Calculated properties

Crystal	Symmetry	System	Theory	Result
tetragonal zirconium rhodium iridium boride Zr₂Rh₄Ir₂B	I4/mmm	-	r²SCAN	mean ε2 over 800–2500 nm (interband only, no Drude term) 28
CuHg2InS4	Pmn21	Hg vacancy, in the growth that favours it most	r²SCAN with HSE06 band edges	ΔE_f(q = +2) with the Fermi energy at the VBM 1.90 eV; ΔE_f(q = 0) with the Fermi energy at the VBM 1.80 eV; ΔE_f(q = -2) with the Fermi energy at the VBM 2.29 eV